Computed values

At the r2SCAN+rVV10 with HSE06 band edges level, Fm-3m AgCl(100) on P21/c LaTaO4(100), fit 3 shows a valence offset (film less substrate) of 1.14 eV and a conduction offset (film less substrate) of -1.50 eV.